1. β-Ge3N4 [P63/m]: r2SCAN meta-GGA Frohlich parameter (hole) 2.9, Fröhlich coupling constant αe 0.70
2. intermetallic Ta5Rh [C2/m]: r2SCAN meta-GGA (remark: without LO-TO splitting) highest Γ-point phonon frequency 191 cm-1